First-principles data

Within hybrid DFT (HSE06), the point defect $\mathrm{Pd_{W}}$ in ω-tungsten diboride (25% Pd-doped) is found to have a density of states within about 0.4 eV of the Fermi level of 0.193 states/eV per atom.